| Formula | Space group | System | Theory | Remark | Result |
|---|---|---|---|---|---|
| monoclinic B7Fe3O14 | Cc | - | r2SCAN+U and HSE06 | signs depend on the cell's orientation | piezoelectric strain coefficient (d11) -0.9 pC/N; piezoelectric strain coefficient (d12) 0.6 pC/N; piezoelectric strain coefficient (d13) -0.3 pC/N; piezoelectric strain coefficient (d15) 0.2 pC/N; piezoelectric strain coefficient (d24) -0.1 pC/N; piezoelectric strain coefficient (d26) 1.2 pC/N |
| tetragonal GaMgMnO4 | P4122 | - | r2SCAN+U | - | mean Bader basin volume (Mg) 5.3 Å³; mean Bader basin volume (Mn) 7.8 Å³; mean Bader basin volume (Ga) 7.0 Å³; mean Bader basin volume (O) 13.6 Å³ |
| alpha-AlF3 | R-3c | holes | r2SCAN+SOC | The holes are so heavy that they may hop rather than move in bands, which the calculation assumes | Seebeck coefficient at 300 K (doping 1e+18 per cm³) 810 μV/K; Seebeck coefficient at 300 K (doping 1e+19 per cm³) 612 μV/K; Seebeck coefficient at 300 K (doping 1e+20 per cm³) 416 μV/K; Seebeck coefficient at 300 K (doping 1e+21 per cm³) 232 μV/K |
| orthorhombic AgBiS4Zr | Imma | - | r²SCAN | - | rms displacement at 298 K (Zr, a) 0.094 Å; rms displacement at 298 K (Zr, b) 0.113 Å; rms displacement at 298 K (Zr, c) 0.099 Å; rms displacement at 298 K (S, a) 0.099 Å; rms displacement at 298 K (S, b) 0.108 Å; rms displacement at 298 K (S, c) 0.101 Å |
| orthorhombic AlCa2CuO5 | Ima2 | temperature: 600 K | r²SCAN | - | frequency below which heat is carried in 100 nm grains (50%) 90 cm-1; frequency below which heat is carried in 100 nm grains (90%) 463 cm-1 |
| Fm-3m YH2(110) on Pnna BiNbO4(010) | - | - | r2SCAN+rVV10 | - | shortest distance across 2.08 Å; interface dipole -0.89 eV |
| orthorhombic CdClS2Sb | Pnma | Te_Sb defect, in the growth regime where the defect forms most readily | r2SCAN with HSE06 band edges | - | formation energy with Fermi level in mid gap 0.51 eV |
| monoclinic AgAsSSe | Pm | - | r²SCAN | - | mean on site force constant (Ag) 29 N/m; mean on site force constant (As) 139 N/m; mean on site force constant (Se) 85 N/m; mean on site force constant (S) 103 N/m |